{"compound": "Zr5PdSb3", "space_group": "P63/mcm, No. 193", "method": "r2SCAN", "calculated E_g [eV]": 0.00}
{"compound": "GaBP2", "space_group": "P-4m2, No. 115", "system": "(001) plane strained biaxially by -0.5%", "method": "PBEsol on HSE06 bands+SOC", "remark": "doubtful", "electron mobility μ_n (avg. in strained plane, T = 300 K) [cm2/V·s]": 907.0, "hole mobility μ_⊥ at room temperature (perpendicular to the strain plane) [cm2/V·s]": 739.4}
{"compound": "ScZrPd2", "space_group": "Fm-3m, No. 225", "method": "r2SCAN", "bulk elastic modulus [GPa]": 133}
{"compound": "TaMoCN", "space_group": "P3m1", "method": "r2SCAN", "ΔH_f [eV per atom]": -0.51}
{"compound": "TaSSe", "space_group": "P63mc, No. 186", "system": "ultrathin sheet, 4 layers thick", "method": "PBE+D3(BJ)", "mean nearest-neighbour (NN) spacing [Å]": 2.510, "vertical distance between the top and bottom atoms [Å]": 21.38, "mean interlayer spacing ⟨d⟩ [Å]": 6.041}
{"compound": "gugiaite (Ca2BeSi2O7)", "method": "an optimally tuned hybrid (PBE-based)", "calculated difference between the minimum direct gap and the fundamental gap with the optimally tuned hybrid functional [eV]": 0.28, "optimally tuned short-range exact-exchange fraction [%]": 35.6, "spread Ω of the Wannier function used in the optimal tuning [Å²]": 0.93}
{"compound": "half-Heusler LiCdAs", "method": "r2SCAN+rVV10", "ΔH_f [eV per atom]": -0.57}
{"compound": "ScBeB", "space_group": "P63/mmc, No. 194", "system": "(10-12) face", "method": "r2SCAN", "work function Φ [eV]": 3.76}
{"compound": "2H-SnS2", "system": "ultrathin sheet, 4 layers thick", "method": "MACE-MPA-0+D3(BJ) (machine-learned potential)", "cleavage energy E_cl [J/m2]": 0.35}
{"compound": "Na5Mn6Sb4As2", "space_group": "Cmm2", "method": "r2SCAN", "theoretical density [g/cc]": 4.35, "decomposition energy (negative if stable) [meV per atom]": 47, "E_coh per atom [eV per atom]": 2.89, "electronic DOS g(E_F) [per eV per atom]": 0.30}
{"compound": "Na5Fe2O8", "space_group": "Cmm2", "method": "r2SCAN+U", "calculated E_g [eV]": 1.01}
{"compound": "wurtzite GaN", "method": "r2SCAN", "theoretical density [g/cc]": 6.11, "decomposition energy (negative if stable) [meV per atom]": -645, "E_coh per atom [eV per atom]": 4.47, "measured": "density = 6.15 g/cm³ (wurtzite), cohesive energy = 203 kcal/mol (heat of atomisation at 298 K)"}